DFT results

C3H3BrN2O3 (P2_1/m, #11) by MACE-MPA-0+D3(BJ) (machine-learned potential) → volume of the unit cell 316.4 Å³, number of atoms in the cell 24